First-principles data

formula & symmetry & theory & remark & result \\
\hline
Zn₈AgLa₃ & R3m & DFT (r2SCAN) & - & electrons per atom (filled shells, La 5d) 3.0; band centre from the Fermi level (filled shells, La 5d) -2.02 eV; electrons per atom (filled shells, La 4f) 0.2; band centre from the Fermi level (filled shells, La 4f) -1.30 eV; electrons per atom (filled shells, Ag 4d) 9.8; band centre from the Fermi level (filled shells, Ag 4d) -4.81 eV \\
GaY & Cmcm & DFT (r2SCAN) & - & largest atomic moment 0.10 μB; magnetisation 0.06 T; size of the spin polarisation at Fermi level 42 % \\
MgZn3O4 & Pm-3m & r²SCAN+rVV10 & - & density 6.18 g/cm³; energy above competing phases 54 meV/atom; cohesive energy 4.22 eV/atom \\
NbYN₂ & P6₃/mmc & r²SCAN + spin-orbit coupling & The undoped crystal's own electrons and holes change the coefficient by 10 μV/K or more up to 10¹⁸ per cm³ at 300 K, up to 10¹⁹ at 600 K and up to 10²⁰ at 900 K, and the second set's often at heavier doping and lower temperature too. Those values hang on the gap, and on giving electrons and holes the same relaxation time. r2SCAN usually makes a gap too narrow. HSE06 gives these bands a gap of 0.35 eV & undoped Seebeck coefficient (a, 300 K) 149 μV/K; undoped Seebeck coefficient (a, 600 K) 100 μV/K; undoped Seebeck coefficient (a, 900 K) 73 μV/K; undoped Seebeck coefficient (c, 300 K) -352 μV/K; undoped Seebeck coefficient (c, 600 K) -292 μV/K; undoped Seebeck coefficient (c, 900 K) -265 μV/K \\
CrTiN2 & R-3m & PBEsol+DMFT at 600 K with a fixed double counting, paramagnetic & - & paramagnet's gap by DMFT 0.0 eV; largest instantaneous local moment along one axis by DMFT 2.55 μB; paramagnet's largest lasting local moment along one axis by DMFT 2.04 μB \\
Mo0.75W0.25Te2 on WSeS & - & r²SCAN+rVV10 with HSE06 band edges & - & electron barrier from the lower sheet into the upper 0.271 eV \\
AlZn₂Rh & I4/mmm & DFT (r2SCAN) & - & interband ε2 (3 eV) 15; interband ε2 (5 eV) 9.5 \\
Ba2NBr & R-3m & r²SCAN+rVV10 & - & vibrational free energy (50 K) 22 meV/atom; vibrational free energy (100 K) 15 meV/atom; vibrational free energy (200 K) -12 meV/atom; vibrational free energy (298 K) -51 meV/atom; vibrational free energy (600 K) -213 meV/atom; vibrational free energy (1000 K) -489 meV/atom \\